We ran r2SCAN on P3 V5 (P63/mcm) (remark: the magnetic order is undecided) and found that its magnetic moment is 0.01 μB per atom.